DFT results

| Formula | Symmetry | System | Functional | Remark | Result |
|---|---|---|---|---|---|
| LaFeCoSi2 | I-4m2, tetragonal | - | r2SCAN | metallic, and in good metals electrons carry most of the heat | B/G 1.18; longitudinal sound velocity 5.57 km s⁻¹; sound velocity vT (shear mode) 3.52 km s⁻¹; vm 3.87 km s⁻¹; TD 453 K; minimum lattice thermal conductivity κ_min 1.1 W/mK |
| CaMn2O4 marokite | - | - | r2SCAN+U | - | B0 127 GPa |
| InP5 | Pmc21 | electrons | HSE06 + SOC | - | maximum power factor divided by relaxation time at 300 K with a Seebeck coefficient magnitude of at least 100 μV/K 5.6 ×10¹⁰ W/(m K² s) |
| Rb2PtS2 | Immm, orthorhombic | - | r2SCAN+rVV10 | - | phonon cutoff frequency 356 cm⁻¹; centroid of the phonon DOS 157 cm⁻¹; Debye temperature from the mean lattice vibrational frequency 300 K; max. phononic bandgap width 71 cm⁻¹; zero-point energy (ZPE) 29.1 meV/atom; isochoric specific heat capacity (298 K) 0.272 J/(g K) |
| Eu2O2Se | P-3m1 | -1% uniaxial strain along [11-20] | SevenNet-l3i5 (machine-learned potential) | - | frequency of the lowest Γ-point optical mode (negative values denote imaginary frequencies) 88.57 cm⁻¹ |
| InGaTe3 | Cmc21, orthorhombic | +4.5% [100] uniaxial strain | HSE06+D3(BJ) | - | mean atomic volume 31 Å^3/atom |
| Cr2C | Pbcn | - | r2SCAN | metallic, and in good metals electrons carry most of the heat | B/G 1.29; longitudinal sound velocity 6.85 km s⁻¹; sound velocity vT (shear mode) 4.23 km s⁻¹; vm 4.67 km s⁻¹; TD 634 K; minimum lattice thermal conductivity κ_min 1.8 W/mK |
| KBaAuS2 | P2/c, monoclinic | - | r2SCAN+rVV10 | - | energy above hull (E_hull) 44 meV/atom; cohesive energy per atom 4.06 eV atom⁻¹; mass per unit volume 4.96 g/cm3; ΔHf (incl. SOC) -1.434 eV atom⁻¹ |